Task: estimate the DFT-r2SCAN result for AlNaTe2 (space group I-42d, no. 122).
Answer: theoretical band gap 2.87 eV